At the DFT-r2SCAN level, strontium calcium orthosilicate (P2_1/c) shows a unit cell volume (28 atoms) of 362.6 Å³.
According to DFT-r2SCAN, zirconium thallium carbide (P6_3/mmc) has a unit cell volume (8 atoms) of 148.4 Å³.
According to DFT-PBE, 1T-chromium ditelluride (P-3m1) has a unit cell volume (3 atoms) of 78.93 Å³.
At the DFT-PBEsol level, MnP-type MoAs (Pnma) shows a unit cell volume (8 atoms) of 126.8 Å³.
According to DFT-PBEsol, ordered Hf0.75Ti0.25O2 (I-42m) has a unit cell volume (24 atoms) of 258.9 Å³.
According to r2SCANh, ScCd16Bi7Sb8O48 (R3) has a unit cell volume (hexagonal axes) of 3235 Å³ and a number of atoms in the cell of 240.
At the r2SCAN+rVV10 level, GaSr3NaAs2Te2 (P2_1/c) shows a unit cell volume of 1089 Å³ and a number of formula units Z of 4.
At the GFN1-xTB (tight binding) level, WSi4C5 (R3m) shows a unit cell volume (hexagonal axes) of 352.8 Å³ and a number of formula units Z of 3.
At the DFT-PBEsol level, SnZnCuAgTe4 (I-4) shows a unit cell volume (16 atoms) of 472.3 Å³.
At the DFT-r2SCAN level, Mo3N4 (P6_3/m) shows a unit cell volume (14 atoms) of 167.9 Å³.
According to r2SCAN+U, Li2FeW2O8 (P-1) has a unit cell volume of 138.3 Å³ and a number of atoms in the cell of 13.
According to r2SCAN+rVV10, Ba2Sn3O8 (C2/m) has a unit cell volume (Z = 2) of 417.0 Å³ and a volume per atom of 16.04 Å³.
According to DFT-PBEsol, NiAs-type platinum monobismuthide has a unit cell volume of 90.49 Å³, a number of formula units Z of 2 and a volume per atom of 22.62 Å³.
At the DFT-PBE level, MnDy2S5 (Pbam) shows a unit cell volume of 306.2 Å³, a number of atoms in the cell of 16 and a volume per atom of 19.14 Å³.
At the DFT-PBEsol level, WRu2Ag (Fm-3m) shows a unit cell volume (16 atoms) of 234.6 Å³.
At the DFT-r2SCAN level, NbHfVC3 (P-3m1) shows a unit cell volume (12 atoms) of 130.3 Å³.
At the DFT-r2SCAN level, Be2TeSe (P-4m2) shows a unit cell volume (4 atoms) of 79.43 Å³ and a volume per atom of 19.86 Å³.
According to DFT-PBE, ordered Hf0.5Zr0.5N (P4/mmm) has a unit cell volume (4 atoms) of 47.81 Å³.
According to DFT-PBEsol, HfVZn (P4/nmm) has a unit cell volume (Z = 2) of 97.52 Å³.
At the DFT-PBEsol level, BiIn2Ag2 (Cm) shows a unit cell volume of 224.5 Å³ and a number of formula units Z of 2.
At the DFT-r2SCAN level, AuNb4C2S (P-6m2) shows a unit cell volume of 115.0 Å³ and a number of formula units Z of 1.
According to PET-OMAD-S (machine-learned potential), B1 yttrium monotelluride has a unit cell volume of 223.5 Å³, a number of formula units Z of 4 and a volume per atom of 27.94 Å³.
According to r2SCAN+rVV10, InCo2Zr (Immm) has a unit cell volume of 120.9 Å³ and a number of atoms in the cell of 8.
At the MACE-MPA-0+D3(BJ) (machine-learned potential) level, trilithium niobate (C2/m) shows a unit cell volume (Z = 2) of 149.9 Å³ and a volume per atom of 9.367 Å³.